Simulation summary

According to HSE12, RbSnSb (R3m) has a unit cell volume (hexagonal axes) of 350.3 Å³, a number of atoms in the cell of 9 and a volume per atom of 38.92 Å³.

At the PBE+D3(BJ) level, ReWS4 (P-6m2) shows a unit cell volume of 103.2 Å³ and a number of formula units Z of 1.

According to GFN1-xTB (tight binding), GaAlAs2 (P3m1) has a unit cell volume (4 atoms) of 91.22 Å³ and a volume per atom of 22.80 Å³.

According to N12, CuBa2LiAs2 (P-6m2) has a unit cell volume (Z = 1) of 151.5 Å³.